DFT results

ordered Cd$_{0.75}$Hg$_{0.25}$S$_{0.25}$Se$_{0.75}$ [Amm2, #38]
functional: LDA
formation enthalpy: -0.47 eV per atom

Y$_{5}$Rh$_{2}$Ge [I4/mcm, #140]
functional: r²SCAN
partial DOS of Y 4d states at E$_{F}$ per eV and Y atom: 0.97
partial DOS of Rh 4d states at E$_{F}$ per eV and Rh atom: 0.39
partial DOS of Ge 4s states at E$_{F}$ per eV and Ge atom: 0.010
partial DOS of Ge 4p states at E$_{F}$ per eV and Ge atom: 0.35

TlCuTeSe3 [Cmcm]
functional: r2SCAN+rVV10
calculated VBM–CBM gap: 0.00 eV

lithium calcium germanate [I$\bar{4}$2m, #121]
functional: HSE06
ion-clamped dielectric constant: 3.02
refractive index: 1.74
optical anisotropy Δn: 0.011
normal-incidence reflectivity from ε$_{∞}$: 0.072
optical polarizability: 8.30 Å³ per formula unit